Task: estimate the DFT-r2SCAN result for Mo3Si4 [I4/mmm].
Answer: unit-cell volume 191.6 Å³ and number of atoms in the cell 14

Q: What does DFT-r2SCAN give for scheelite gadolinium orthoarsenate?
A: The unit-cell volume is 289.5 Å³ and the number of atoms in the cell is 24.

Task: estimate the DFT-PBEsol result for TaW2 [Fd-3m].
Answer: unit-cell volume (Z = 8) 409.3 Å³

Q: What does PET-OMAD-S (machine-learned potential) give for Au₂In₂Sb [P3m1]?
A: The unit-cell volume (5 atoms) is 118.5 Å³ and the volume per atom is 23.70 Å³.